Calculated properties

formula	symmetry	system	method	remark	result
rhombohedral silver titanium phosphate (AgTi<sub>2</sub>(PO<sub>4</sub>)<sub>3</sub>)	No. 167	n-type conduction	HSE06 + SOC	The electrons are so heavy that they may hop rather than move in bands, which the calculation assumes	Seebeck coefficient at 900 K and a carrier concentration of 1e+18 cm⁻³ -871 μV K⁻¹; Seebeck coefficient at 900 K and a carrier concentration of 1e+19 cm⁻³ -672 μV K⁻¹; Seebeck coefficient at 900 K and a carrier concentration of 1e+20 cm⁻³ -474 μV K⁻¹; Seebeck coefficient at 900 K and a carrier concentration of 1e+21 cm⁻³ -279 μV K⁻¹
cubic NiAuCuIn	No. 216	-	DFT-LDA	-	calculated band gap 0.00 eV
cubic FeCo	No. 227	-	r2SCAN meta-GGA	-	R(450 nm) 54 %; R(550 nm) 59 %; R(633 nm) 61 %; R(650 nm) 60 %
monoclinic SrYAuSe<sub>3</sub>	No. 11	-	HSE06 hybrid DFT	-	calculated band gap 1.20 eV
CdIn2GeN4	I-42m	-	r2SCAN meta-GGA	-	energy above the convex hull 13 meV atom⁻¹; crystal binding energy relative to isolated atoms 3.70 eV atom⁻¹; crystal density 6.83 g/cm^3
tetragonal MnPd<sub>2</sub>Ag	No. 123	-	r2SCAN meta-GGA	-	absorption cross section per unit volume of a small sphere in water from 400 to 700 nm 14 μm²/μm³; absorption cross section per unit volume of a small sphere in water from 700 to 1350 nm 6.8 μm²/μm³
I41/amd YSi2(001) on Fd-3m TiW(100) [bcc (100)]	-	-	r2SCAN+rVV10	-	work per unit area to separate the interface into two free surfaces 3.97 J/m^2; minimum distance across the interface d<sub>min</sub> 2.45 Å; contact potential difference 0.73 eV
Ag0.254Al0.746	Fm-3m	random alloy	r2SCAN meta-GGA	-	mixing enthalpy 21.6 meV atom⁻¹; ΔH<sub>mix</sub>/[x(1 − x)] 0.114 eV per shared site; crystal density 4.84 g/cm^3; deviation from Vegard's law, (V − V<sub>Vegard</sub>)/V<sub>Vegard</sub> 0.4 %
monoclinic MgBeSe<sub>2</sub>	No. 8	-	r2SCAN meta-GGA	doubtful	CBM effective mass 0.43 m0
PuOsB4	Cmmm	-	r2SCAN meta-GGA	-	nearest-neighbour B–B distance 1.74 Å; minimum Os–B interatomic distance 2.26 Å; minimum Pu–B interatomic distance 2.65 Å
orthorhombic ordered Zr<sub>0.5</sub>Ti<sub>0.5</sub>Si	No. 31	-	r2SCAN meta-GGA	-	L* value 75; a* 0.00; yellowness (b*) 5; chroma (C*<sub>ab</sub>) 5
monoclinic PoHgSe<sub>2</sub>	No. 12	atomically thin sheet, 3 layers	rVV10	-	cleavage energy E<sub>cl</sub> 0.60 J/m^2
cubic IrAsTe	No. 198	-	r2SCAN meta-GGA	-	bulk elastic modulus 153 GPa
TbAs(100)/BaO(100)	-	-	r2SCAN+rVV10 with HSE06 band edges	this method failed a lab check: a barrier's change between two metals on one substrate; 4f levels left out	φ<sub>Bn</sub> 1.28 eV; φ<sub>Bp</sub> 1.95 eV
tetragonal lutetium tantalate (LuTaO<sub>4</sub>)	No. 88	Lu<sub>i</sub>, in the growth that favours it most	r2SCAN with HSE06 band edges	-	E<sub>form</sub> at the VBM (q = +3) -6.08 eV; E<sub>form</sub> at the VBM (q = +2) -1.89 eV
Lu<sub>2</sub>MnSe<sub>4</sub> spinel	-	-	r2SCAN+rVV10	-	shear modulus of elasticity 22.3 GPa; E 59.9 GPa; negative ratio of transverse to axial strain 0.34; crystal density 6.55 g/cm^3; hydrostatic bulk modulus 62.8 GPa; universal elastic anisotropy (A<sub>U</sub>) 0.51
monoclinic Pd<sub>2</sub>Zn<sub>5</sub>	No. 15	-	r2SCAN meta-GGA	-	V<sub>zz</sub> at the Pd nucleus -3.07 ×10²¹ V/m²; η<sub>Q</sub>(Pd) 0.79; Pd quadrupolar coupling constant C<sub>Q</sub> (absolute value) 49.0 MHz; highest Pd NQR frequency 13.4 MHz
monoclinic PbSnS<sub>2</sub>	No. 6	-	vdW-DF3-opt2	-	energy barrier for interlayer sliding 4.25 meV/Å²
monoclinic Tl<sub>3</sub>LaY<sub>2</sub>Se<sub>6</sub>	No. 12	-	r2SCAN+rVV10 shifted to the HSE06 gap	-	n<sub>a</sub>(589 nm) 2.93; n<sub>b</sub>(589 nm) 2.93; index of refraction at 589 nm for light polarized perpendicular to the ab-plane 3.03
monoclinic La<sub>3</sub>Zn<sub>8</sub>Ga<sub>3</sub>	No. 12	-	r2SCAN meta-GGA	-	elastic constant C<sub>46</sub> -4.5 GPa
triclinic Ti<sub>8</sub>NbSi<sub>15</sub>O<sub>47</sub>N	No. 1	-	r2SCAN meta-GGA	-	V/N 11.8 Å^3/atom
Pm-3m ScAl3(111) on P63/mmc BN(0001)	-	-	r2SCAN+rVV10	this method failed a lab check: work of separation	work per unit area to separate the interface into two free surfaces 0.34 J/m^2
monoclinic Ta<sub>6</sub>W<sub>3</sub>Re	No. 11	-	r2SCAN meta-GGA	-	V/N 16.9 Å^3/atom
orthorhombic SrFePdAl<sub>5</sub>	No. 44	-	r2SCAN meta-GGA	-	elastic constant C<sub>11</sub> 129 GPa; elastic constant C<sub>12</sub> 51.8 GPa; elastic constant C<sub>13</sub> 31.0 GPa; elastic constant C<sub>22</sub> 150 GPa; elastic constant C<sub>23</sub> 48.4 GPa; elastic constant C<sub>33</sub> 129 GPa
trigonal CaAgGaF<sub>6</sub>	No. 163	-	r2SCAN meta-GGA	-	CBM effective mass 0.56 m0
Ta3FeRu4	Pmmm	-	r2SCAN meta-GGA	-	Fermi-level density of states 0.46 per eV per atom
Na3PtF7	Cm	-	HSE06 hybrid DFT	-	calculated direct band gap 4.42 eV; calculated fundamental gap including spin–orbit effects 4.41 eV; calculated minimum direct band gap with spin-orbit coupling 4.48 eV
CdSnAsP	I212121	C on As's site, in the growth that favours it most	r2SCAN+rVV10 with HSE06 band edges	-	E<sub>form</sub> at the VBM (q = +1) 3.60 eV; E<sub>form</sub> at the VBM (q = 0) 3.13 eV; E<sub>form</sub> at the VBM (q = -1) 3.16 eV
SrCuAs	P63/mmc	-	r2SCAN meta-GGA	-	average linear TEC at T = 1000 K 15.1 10⁻⁶/K
rhombohedral BaNp<sub>6</sub>F<sub>25</sub>	No. 166	-	r2SCAN+U	-	net magnetization 0.59 μ_B/atom
MgTa2Ir2	P4/mbm	-	r2SCAN meta-GGA	-	5d orbital population per Ta atom (occupied states) 4.1; occupied Ta 5d band center relative to the Fermi level -3.04 eV; 5d orbital population per Ir atom (occupied states) 7.9; occupied Ir 5d band center relative to the Fermi level -3.69 eV
tetragonal Hf<sub>5</sub>S<sub>4</sub>	No. 87	-	PET-OMat-S (machine-learned potential)	-	formation energy -1.11 eV atom⁻¹